Simulation summary

Compound; Symmetry; Case; Theory; Result
W2MoGeC4; P3m1; -1% biaxial strain in the (11-20) plane; PBEsol+DMFT; Sommerfeld coefficient γ 7.992 mJ/(mol K²)
Sc5RuRh4; P4/mmm; -; r2SCAN meta-GGA; "hull distance 6 meV atom⁻¹; cohesive energy E_c 5.82 eV atom⁻¹; density of states at the Fermi level 0.27 per eV per atom; bare electronic specific heat coefficient γ 6.4 mJ/(mol K²); crystallographic density D_x 7.44 g/cc"
antiperovskite Li3SeF; -; -; r2SCAN, harmonic; "r2SCAN vibrational entropy at 298 K 124.5 J/(mol K); largest vibrational wavenumber at the Brillouin-zone centre (r2SCAN, LO shift omitted) 417 cm-1; largest imaginary phonon frequency (r2SCAN, given as negative, 0 if none) 0 cm-1; softest optical mode frequency at the Γ point (r2SCAN, negative for an unstable mode) 161 cm-1; r²SCAN mean phonon frequency 254 cm-1; vibrational zero-point energy at the r²SCAN level 47.2 meV atom⁻¹"
La3Au2Sb3; P63/mmc; -; r2SCAN+rVV10; "hull distance 0.0 meV atom⁻¹; cohesive energy E_c 4.80 eV atom⁻¹; density of states at the Fermi level 0.07 per eV per atom; bare electronic specific heat coefficient γ 1.36 mJ/(mol K²); crystallographic density D_x 8.52 g/cc; ΔE_f with SOC -1.226 eV atom⁻¹"